DFT results

Q: What does r²SCAN give for Ba₂PtCuZn₆ (R3̄m)?
A: The absorption of a small sphere in water (400 to 700 nm) is 24 μm²/μm³ and the absorption of a small sphere in water (700 to 1350 nm) is 5.2 μm²/μm³.

Task: estimate the r²SCAN result for La₄PdSn (P2₁/m).
Answer: log moment slope with log volume 9.40 and hydrostatic bulk modulus 40.0 GPa

Task: estimate the HSE result for LaAcCr₂O₈ (I4̄m2).
Answer: calculated band gap 2.22 eV

Task: estimate the r²SCAN result for Fe₃AuN (Pm3̄m).
Answer: reflectance (450 nm) 46 %, reflectance (550 nm) 48 %, reflectance (633 nm) 50 % and reflectance (650 nm) 51 %

Q: What does HSE give for PbYCuO₃ (Cmcm)?
A: The calculated least direct gap is 3.28 eV, the calculated band gap with spin-orbit coupling is 2.82 eV and the calculated least direct gap with spin-orbit coupling is 3.10 eV.

Q: What does LDA give for an atomically thin sheet of Bi₃Se₄ (R3̄m) (2 layers)?
A: The density of states within about 0.2 eV of the Fermi level is 0.390 states/eV per atom.

Task: estimate the PBEsol+DMFT result for the (100) surface of Pt2Ni (I4/mmm) (5.4 Å film).
Answer: largest lasting moment of a d shell in the paramagnet 0.754 μB and largest instantaneous moment of a d shell 1.085 μB

Task: estimate the r2SCAN+U result for NaMgUBr₆ (P3̄1c).
Answer: distance to the next valence band of its spin 0.00 eV and distance to the valence top of the other spin 2.23 eV

Q: What does r²SCAN give for neutral zirconium on the indium site in Zr₂InC (R3̄m) (52-atom cell)?
A: The mean outward shift of the defect site's first shell of neighbours is -0.038 Å and the largest shift of a host atom is 0.105 Å.

Q: What does SOGGA give for RaAlInBr₆ (R3) (remark: doubtful: it includes the strain energy of another functional's geometry)?
A: The energy of mixing from RaIn2Br6 and RaAl2Br6 in the R3 structure is -10.90 meV/atom.

Task: estimate the r²SCAN result for SrIrSn2Ge (I4mm).
Answer: electrons per atom (filled shells, Ge 4s) 1.6, band centre from the Fermi level (filled shells, Ge 4s) -8.39 eV, electrons per atom (filled shells, Ge 4p) 3.0 and band centre from the Fermi level (filled shells, Ge 4p) -2.87 eV

Q: What does HSE give for a defect pair of a titanium-on-silicon substitution and a sulfur-on-carbon substitution in 4H-SiC (P6₃mc)?
A: The transition level above valence band (+2/+1) is 1.87 eV, the transition level below conduction band (+2/+1) is 1.27 eV, the transition level above valence band (+1/0) is 2.68 eV and the transition level below conduction band (+1/0) is 0.46 eV.

Experiment gives CaAl4O7 (C2/c) a density of 2.91 g/cm³ (293 K).
Task: estimate the r²SCAN result for grossite (CaAl₄O₇).
Answer: energy above hull 3 meV/atom, cohesive energy 6.34 eV/atom and density 2.90 g/cm³

Q: What does r²SCAN give for NdMgGa(101̄0) (P6̄2m) (top layer Nd, then Ga)?
A: The work function is 2.92 eV.

Q: What does HSE give for Te on Ga's site in amorphous Ga2O3 (mean over sites) (remark: this method missed its lab check; a learned potential made the glass; often inside a band)?
A: The vertical level above valence band (charge +1 to +2) is -0.06 eV and the vertical level below conduction band (charge +1 to +2) is 3.79 eV.

Task: estimate the HSE result for AlSbO4 (P2/c).
Answer: calculated band gap 4.18 eV

Q: What does HSE give for Ca₃Ta₄Nb₂O₁₂ (Cmm2)?
A: The calculated band gap is 2.01 eV.

Task: estimate the r²SCAN result for CaMg₁₄ZnO₁₆ (P4/mmm).
Answer: electronic permittivity 3.16, ionic permittivity 8.52, refractive index 1.78, birefringence 0.011, reflectance below the gap 0.078 and electronic polarisability 30.8 Å³ per formula unit

Q: What does r²SCAN give for Mg₃ReN₄ (Pmn2₁)?
A: The site moments (Re) is 0.37 μB.

Q: What does HSE06 with spin–orbit coupling give for CB electrons in Cu₃NbO₄ (I4̄2m)?
A: The Seebeck coefficient at 300 K (doping 1e+18 per cm³) is -411 μV/K, the Seebeck coefficient at 300 K (doping 1e+19 per cm³) is -219 μV/K and the Seebeck coefficient at 300 K (doping 1e+20 per cm³) is -70 μV/K.

Q: What does r²SCAN give for BaPaTaO₆ (P3̄1c)?
A: The electron density of states mass is 19 m_e, the effective density of conduction states at 300 K is 2e+21 per cm³, the distance to the next conduction band is 0.00 eV, the hole mass is 2.6 m_e, the hole density of states mass is 4.9 m_e and the effective density of valence states at 300 K is 2.7e+20 per cm³.

Q: What does r²SCAN give for NbCo₃ (P6₃/mmc)?
A: The field gradient Vzz (Nb) is -3.45 ×10²¹ V/m², the field gradient's asymmetry (Nb) is 0.24, the quadrupole coupling size (Nb) is 26.7 MHz, the highest NQR line (Nb) is 4.43 MHz, the field gradient Vzz (Co) is 4.22 ×10²¹ V/m² and the field gradient's asymmetry (Co) is 0.40.

Task: estimate the r2SCAN with spin–orbit coupling result for CB electrons in TlAlF₄ (C2/c).
Answer: highest power factor over relaxation time (300 K) 15 ×10¹⁰ W/(m K² s), highest power factor over relaxation time (600 K) 36 ×10¹⁰ W/(m K² s) and highest power factor over relaxation time (900 K) 61 ×10¹⁰ W/(m K² s)

Q: What does r²SCAN give for CaNiPd (Imma)?
A: The log moment slope with log volume is 6.51 and the hydrostatic bulk modulus is 102 GPa.